According to r2SCAN, Y6Ag5In in Cmmm has a reflectance (450 nm) of 35 %, a reflectance (550 nm) of 44 %, a reflectance (633 nm) of 47 % and a reflectance (650 nm) of 48 %.